1. monoclinic Zn2Ga4Se5S3 (Pm): rev-vdW-DF2 unit cell volume 313.9 Å³, number of atoms in the cell 14
2. orthorhombic WMoPt2 (Pmm2): EAM (force field) unit cell volume 65.50 Å³, number of formula units Z 1
3. MnSi2 (P6222): r2SCAN+rVV10 unit cell volume 102.7 Å³, number of formula units Z 3
4. tetragonal Ir2NiSn (P4/mmm): r2SCAN unit-cell volume (4 atoms) 58.46 Å³, volume per atom 14.61 Å³
5. HfTi3O8 (Cm): GFN1-xTB (tight binding) conventional cell volume 268.9 Å³, number of formula units Z 2, volume per atom 11.21 Å³
6. HfTa2Te6 (C2/m): r2SCAN+rVV10 unit cell volume (18 atoms) 508.5 Å³
7. Sc2NbO5 (Pmmn): r2SCAN unit cell volume (Z = 4) 357.8 Å³
8. L10 FePt: PBEsol volume of the unit cell (2 atoms) 26.80 Å³
9. P2TeO7 (P-1): r2SCAN+rVV10 volume of the unit cell (20 atoms) 260.4 Å³
10. Cu6ZnAl3 (P21/m): r2SCAN volume of the conventional unit cell (20 atoms) 249.8 Å³
11. cubic Ir2ZnGa (Fm-3m): LDA cell volume 212.8 Å³, number of atoms in the cell 16
12. orthorhombic La3Ga4 (Immm): r2SCAN volume of the conventional unit cell 368.6 Å³, number of atoms in the cell 14
13. tetragonal SrAl4 (I4/mmm): PBEsol volume of the unit cell 218.0 Å³, number of atoms in the cell 10, volume per atom 21.80 Å³
14. TiTa2C2 (Immm): PET-OMAD-S (machine-learned potential) unit cell volume 124.4 Å³, number of formula units Z 2, volume per atom 12.44 Å³
15. orthorhombic Ba3GeO (Cmcm): PBEsol conventional cell volume 590.6 Å³, number of atoms in the cell 20
16. orthorhombic Sr2CaMgCl8 (Cmmm): HSE06 unit-cell volume 704.6 Å³, number of formula units Z 2